Ag2Hf2NbPO10 (C2, #5) was studied in optB88-vdW (remark: doubtful: it includes the strain energy of another functional's geometry), where its ΔE_mix vs. C2/c AgHfPO5 and C2/c AgHfNbO5 equals 10.15 meV per atom.